Simulation summary

| Compound | Space group | Method | Result |
|---|---|---|---|
| TlCu2O2(SeO4)2 | C2/m | r²SCAN | electron occupation of the 4p subshell per selenium atom 1.4; centroid of the occupied Se 4p PDOS (EF = 0) -6.18 eV; electron occupation of the 2p subshell per oxygen atom 4.8; centroid of the occupied O 2p PDOS (EF = 0) -3.20 eV |
| InBO3 | Pnma, no. 62 | r²SCAN | electron occupation of the 5s subshell per indium atom 0.5; centre of gravity of the occupied In 5s states with respect to the top of the valence band -5.68 eV; electron occupation of the 5p subshell per indium atom 0.7; centre of gravity of the occupied In 5p states with respect to the top of the valence band -3.96 eV; electron occupation of the 2p subshell per boron atom 1.0; centre of gravity of the occupied B 2p states with respect to the top of the valence band -4.53 eV |
| Sc6Ru5Ge | Immm | r²SCAN | electron occupation of the 4p subshell per germanium atom 3.2; centroid of the occupied Ge 4p PDOS (EF = 0) -3.04 eV |
| VCaF6 | P-1, no. 2 | r2SCAN+U | electron occupation of the 3d subshell per vanadium atom 2.7; centre of gravity of the occupied V 3d states with respect to the top of the valence band -4.21 eV; electron occupation of the 2p subshell per fluorine atom 5.6; centre of gravity of the occupied F 2p states with respect to the top of the valence band -4.04 eV |